Simulation summary

VPd2Ag (P4/mmm) / PET-OMat-S (machine-learned potential) / volume of the conventional unit cell: 61.45 Å³ / number of formula units Z: 1 / volume per atom: 15.36 Å³
ordered TaNbGe0.5Si0.5 (P4mm) / r2SCAN / volume of the unit cell: 100.3 Å³ / number of atoms in the cell: 6
S (Cmcm) / SCAN+rVV10 / volume of the unit cell (8 atoms): 189.0 Å³
CaMgCd (P4/nmm) / r2SCAN / volume of the conventional unit cell (Z = 2): 164.6 Å³ / volume per atom: 27.44 Å³
Zr4RuP (P4/mcc) / r2SCAN / volume of the conventional unit cell (12 atoms): 234.2 Å³
Au7Li (I4/mmm) / PBEsol / cell volume V (Z = 2): 263.7 Å³
C15 ZrV2 (Fd-3m) / LDA / volume of the conventional unit cell: 370.1 Å³ / number of atoms in the cell: 24 / volume per atom: 15.42 Å³
rhombohedral LaCrO3 / r2SCAN (remark: not the ground state) / volume of the unit cell (hexagonal axes, Z = 6): 354.5 Å³
Ta2VAl9 (Fmmm) / MACE-MPA-0 (machine-learned potential) / unit-cell volume: 720.3 Å³ / number of atoms in the cell: 48
BaCrO4 (Pnma) / revPBE / unit cell volume: 404.9 Å³ / number of atoms in the cell: 24
wurtzite GaN / PBE / unit cell volume (4 atoms): 47.04 Å³ / volume per atom: 11.76 Å³
LuOs2Al10 (Cmcm) / r2SCAN / unit cell volume (52 atoms): 831.5 Å³ / volume per atom: 15.99 Å³
ordered SrCuGe0.5Si0.5 (P4mm) / r2SCAN / unit cell volume: 132.4 Å³ / number of atoms in the cell: 6 / volume per atom: 22.07 Å³
PbHgS2 (R-3m) / PBEsol / unit cell volume (hexagonal axes, Z = 3): 274.5 Å³ / volume per atom: 22.87 Å³
In2GaScN4 (P3m1) / PBEsol / unit cell volume: 113.2 Å³ / number of formula units Z: 1
Zr2MnIr2CuAl2 (Fmm2) / r2SCAN / unit cell volume: 970.3 Å³ / number of atoms in the cell: 64 / volume per atom: 15.16 Å³